Simulation summary

CsK2As (space group Fm-3m) by r2SCAN => conventional cell volume 567.0 Å³, number of formula units Z 4
Au4Cu2Pd3Sb3 (space group P3m1) by r2SCAN => conventional cell volume (Z = 1) 244.5 Å³
NH4VO3 (space group Pbcm) by r2SCAN+rVV10 => conventional cell volume 322.9 Å³, number of atoms in the cell 36
α-chromium(III) oxide by PBEsol => conventional cell volume (hexagonal axes, 30 atoms) 279.5 Å³
V2Ru (space group P4/mmm) by LDA => conventional cell volume (Z = 2) 76.63 Å³
Zn2SSe (space group Pmc21) by WC => conventional cell volume 165.6 Å³, number of formula units Z 2
Na2Mg3C9Cl8 (space group P-3m1) by r2SCAN+rVV10 => conventional cell volume (44 atoms) 763.4 Å³
Mn2RuO6 (space group P42/mnm) by r2SCAN+U => conventional cell volume 177.3 Å³, number of formula units Z 2, volume per atom 9.850 Å³
Bi2ZnB2O7 (bismuth zinc oxyborate) (space group Pba2) by PBE => conventional cell volume 604.3 Å³, number of formula units Z 4
CdS (space group P3m1) by PBEsol => conventional cell volume (40 atoms) 992.4 Å³
L12 Pd3Fe by PBE => conventional cell volume (Z = 1) 58.78 Å³, volume per atom 14.69 Å³
MnCd3Te4 (space group P-43m) by PET-OMat-S (machine-learned potential) (remark: not the ground state) => conventional cell volume (8 atoms) 280.2 Å³
Ag2Ga2TeS3 (space group C2) by r2SCAN => conventional cell volume 376.6 Å³, number of atoms in the cell 16
AgSn2Bi3 (space group Cc) by r2SCAN => conventional cell volume (Z = 4) 897.6 Å³
HfZrN2 (space group Pmmn) by PBEsol => conventional cell volume 92.71 Å³, number of atoms in the cell 8
GaNb4S8 (space group F-43m) by PBE+D3 => conventional cell volume (52 atoms) 977.1 Å³